First-principles data

Within r²SCAN, orthorhombic NbIrSi (niobium iridium silicide) (Pnma, No. 62) is found to have a cell volume V (Z = 4) of 177.6 Å³.

Within r2SCAN+U, RbCo2F6 (F-43m) is found to have a conventional cell volume of 506.5 Å³, a number of formula units Z of 4 and a volume per atom of 14.07 Å³.

Within PBEsol, orthorhombic Ti₄CoPd₁₁ intermetallic (Amm2, No. 38) is found to have a volume of the conventional unit cell (32 atoms) of 454.7 Å³.

Within PBEsol, cubic yttrium platinum antimonide (F4̄3m, No. 216) is found to have a unit cell volume (Z = 4) of 278.2 Å³.

triclinic C₁₆H₁₀HgN₄O₂ (P1̄, No. 2) was studied in r2SCAN+rVV10, where its unit-cell volume (33 atoms) equals 332.6 Å³.

triclinic NCl (P1̄, No. 2) was studied in rev-vdW-DF2 (remark: doubtful), where its cell volume V equals 94.23 Å³ and its number of formula units Z equals 2.

Within WC, Cd2SSe (P-4m2) is found to have a volume of the unit cell of 105.1 Å³ and a number of atoms in the cell of 4.

monoclinic divanadium pentoxide (C2/m, No. 12) was studied in PET-OMAD-S+D3(BJ) (machine-learned potential), where its cell volume V equals 156.0 Å³ and its number of atoms in the cell equals 14.

Within PBEsol, tetragonal Hf₂NbC₃ (hafnium niobium carbide) (I4/mmm, No. 139) is found to have a volume of the conventional unit cell of 141.2 Å³ and a number of formula units Z of 2.

Within r²SCAN, hexagonal CaPt₄Ga₆ intermetallic (P6̄m2, No. 187) is found to have a volume of the conventional unit cell of 187.1 Å³, a number of atoms in the cell of 11 and a volume per atom of 17.01 Å³.

hexagonal NaNbSe₂ (sodium niobium selenide) (P6̄m2, No. 187) was studied in r²SCAN, where its cell volume equals 82.30 Å³ and its number of formula units Z equals 1.

Within r²SCAN, tetragonal Cu₂InGaSe₄ (copper indium gallium selenide) (I4̄, No. 82) is found to have a cell volume V of 402.9 Å³ and a number of formula units Z of 2.

Within r²SCAN, hexagonal europium (P6₃/mmc, No. 194) is found to have a volume of the conventional unit cell of 84.10 Å³ and a number of atoms in the cell of 2.

Sn4Zn4Te3Se5 (Cmm2) was studied in rev-vdW-DF2, where its volume of the conventional unit cell equals 907.9 Å³ and its number of atoms in the cell equals 32.

Within r²SCAN, BaAgSi (Immm) is found to have a unit-cell volume (12 atoms) of 337.2 Å³.

Within PBEsol, trigonal VNb₂CN₂ (P3̄m1, No. 164) is found to have a unit cell volume (Z = 1) of 60.02 Å³.

Within PBE, B2 IrAl (Pm3̄m, No. 221) is found to have a conventional cell volume of 27.54 Å³ and a number of atoms in the cell of 2.

Within PET-OMat-S (machine-learned potential), tetragonal CaCuSn intermetallic (P4/nmm, No. 129) is found to have a unit-cell volume of 141.3 Å³ and a number of formula units Z of 2.

Within HSE06, tetragonal YTiSe (yttrium titanium selenide) (P4/nmm, No. 129) is found to have a unit cell volume (6 atoms) of 134.8 Å³.

Within PET-OMAD-S (machine-learned potential), orthorhombic Zr₃PdPt₂Zn₃In₃ (Imm2, No. 44) is found to have a volume of the unit cell (24 atoms) of 420.4 Å³.

Within PBEsol, monoclinic SnGe₅S₂Te₄ (Cm, No. 8) is found to have a unit cell volume (Z = 2) of 595.2 Å³.

Zn4SSe2Te (Cmmm) was studied in PBEsol, where its cell volume equals 299.6 Å³, its number of formula units Z equals 2 and its volume per atom equals 18.72 Å³.

triclinic Ca₃LaCr₂Ti₂O₁₂ (P1, No. 1) was studied in r2SCAN+U, where its volume of the unit cell equals 223.8 Å³ and its number of formula units Z equals 1.

Within LDA, orthorhombic AtBr₂Cl (Cmc2₁, No. 36) is found to have a cell volume (16 atoms) of 494.4 Å³.

SnSi3 (P-4m2) was studied in LDA, where its conventional cell volume equals 91.45 Å³, its number of formula units Z equals 1 and its volume per atom equals 22.86 Å³.

tetragonal TiPt₂Al₇ intermetallic (I4/mmm, No. 139) was studied in r²SCAN, where its cell volume V equals 330.4 Å³ and its number of formula units Z equals 2.

monoclinic silicon(IV) oxide (C2, No. 5) was studied in PBE, where its volume of the unit cell (Z = 8) equals 420.1 Å³ and its volume per atom equals 17.51 Å³.

tetragonal NbW₃ intermetallic (P4/mmm, No. 123) was studied in PET-OMAD-S (machine-learned potential), where its unit cell volume (4 atoms) equals 64.39 Å³.

Within r²SCAN, monoclinic La₃SbBiAs (C2/c, No. 15) is found to have a volume of the conventional unit cell of 815.3 Å³, a number of atoms in the cell of 24 and a volume per atom of 33.97 Å³.

Within PBEsol, cubic Ta₆AuPd intermetallic (Pm3̄, No. 200) is found to have a conventional cell volume of 137.1 Å³ and a number of formula units Z of 1.

Within PBEsol, Hf2Au2InGa (P-4m2) is found to have a unit cell volume (6 atoms) of 124.7 Å³.

Within r²SCAN, tetragonal PbZn₃Te₄ (lead zinc telluride) (I4̄2m, No. 121) is found to have a conventional cell volume (Z = 2) of 520.1 Å³.